Zr6ZnIn in P4/mmm, tetragonal / DFT (r2SCAN) (remark: metallic, and in good metals electrons carry most of the heat) / B/G 1.92 / longitudinal wave speed cL 4.86 km/s / transverse sound velocity 2.69 km/s / Debye sound velocity vD 3.00 km/s / Debye temperature θD 322 K / minimum lattice thermal conductivity 0.74 W/mK
CaYFe2O6 in Pmn21, orthorhombic / r2SCAN+U / B/G 2.01 / longitudinal wave speed cL 7.44 km/s / transverse sound velocity 4.07 km/s / Debye sound velocity vD 4.54 km/s / Debye temperature θD 606 K / minimum lattice thermal conductivity 1.7 W/mK
Sr2ScAu4Ga3 in P-4m2, tetragonal / DFT (r2SCAN) (remark: metallic, and in good metals electrons carry most of the heat) / B/G 3.02 / longitudinal wave speed cL 3.46 km/s / transverse sound velocity 1.66 km/s / Debye sound velocity vD 1.87 km/s / Debye temperature θD 198 K / minimum lattice thermal conductivity 0.48 W/mK
Ta2Co5ZnB2 in P4/mbm, tetragonal / DFT (r2SCAN) (remark: metallic, and in good metals electrons carry most of the heat) / B/G 2.07 / longitudinal wave speed cL 5.79 km/s / transverse sound velocity 3.14 km/s / Debye sound velocity vD 3.50 km/s / Debye temperature θD 471 K / minimum lattice thermal conductivity 1.4 W/mK
CrRhSnO6 in P42nm / r2SCAN+U / B/G 2.21 / longitudinal wave speed cL 7.52 km/s / transverse sound velocity 4.00 km/s / Debye sound velocity vD 4.47 km/s / Debye temperature θD 603 K / minimum lattice thermal conductivity 1.8 W/mK
Zn3MnF8 in Cm, monoclinic / r2SCAN+U / B/G 4.48 / longitudinal wave speed cL 4.75 km/s / transverse sound velocity 1.97 km/s / Debye sound velocity vD 2.23 km/s / Debye temperature θD 277 K / minimum lattice thermal conductivity 0.84 W/mK
ordered Ca2Ge0.5Si0.5 in R-3m, rhombohedral / DFT (r2SCAN) / B/G 1.42 / longitudinal wave speed cL 5.63 km/s / transverse sound velocity 3.39 km/s / Debye sound velocity vD 3.75 km/s / Debye temperature θD 357 K / minimum lattice thermal conductivity 0.70 W/mK
HfFeRhSn in F-43m, cubic / DFT (r2SCAN) (remark: metallic, and in good metals electrons carry most of the heat) / B/G 2.24 / longitudinal wave speed cL 4.77 km/s / transverse sound velocity 2.53 km/s / Debye sound velocity vD 2.82 km/s / Debye temperature θD 332 K / minimum lattice thermal conductivity 0.85 W/mK
ScZr2NbC4 in P2/m, monoclinic / DFT (r2SCAN) (remark: metallic, and in good metals electrons carry most of the heat) / B/G 1.35 / longitudinal wave speed cL 8.67 km/s / transverse sound velocity 5.29 km/s / Debye sound velocity vD 5.84 km/s / Debye temperature θD 752 K / minimum lattice thermal conductivity 2.0 W/mK
C10H15N3O4 in Pc, monoclinic / r2SCAN+rVV10 / B/G 2.91 / longitudinal wave speed cL 3.88 km/s / transverse sound velocity 1.89 km/s / Debye sound velocity vD 2.12 km/s / Debye temperature θD 307 K / minimum lattice thermal conductivity 1.0 W/mK
BaSr2V2O8 in R-3m, rhombohedral / DFT (r2SCAN) / B/G 2.19 / longitudinal wave speed cL 5.42 km/s / transverse sound velocity 2.88 km/s / Debye sound velocity vD 3.22 km/s / Debye temperature θD 393 K / minimum lattice thermal conductivity 1.0 W/mK
V3Ni20B6 in Fm-3m, cubic / DFT (r2SCAN) (remark: metallic, and in good metals electrons carry most of the heat) / B/G 2.39 / longitudinal wave speed cL 6.94 km/s / transverse sound velocity 3.59 km/s / Debye sound velocity vD 4.02 km/s / Debye temperature θD 564 K / minimum lattice thermal conductivity 1.7 W/mK
ZnNiSnO4 in Imma, orthorhombic / r2SCAN+U / B/G 2.40 / longitudinal wave speed cL 6.40 km/s / transverse sound velocity 3.31 km/s / Debye sound velocity vD 3.71 km/s / Debye temperature θD 491 K / minimum lattice thermal conductivity 1.4 W/mK
C8H15Cl3HgN2 in Cc / r2SCAN+rVV10 / B/G 2.94 / longitudinal wave speed cL 2.64 km/s / transverse sound velocity 1.28 km/s / Debye sound velocity vD 1.44 km/s / Debye temperature θD 193 K / minimum lattice thermal conductivity 0.59 W/mK
Li4HP5O15 in P-1 / DFT (r2SCAN) / B/G 1.53 / longitudinal wave speed cL 6.04 km/s / transverse sound velocity 3.57 km/s / Debye sound velocity vD 3.95 km/s / Debye temperature θD 539 K / minimum lattice thermal conductivity 1.5 W/mK
LaIrAl4 in Cmcm, orthorhombic / DFT (r2SCAN) (remark: metallic, and in good metals electrons carry most of the heat) / B/G 1.54 / longitudinal wave speed cL 5.19 km/s / transverse sound velocity 3.06 km/s / Debye sound velocity vD 3.39 km/s / Debye temperature θD 375 K / minimum lattice thermal conductivity 0.87 W/mK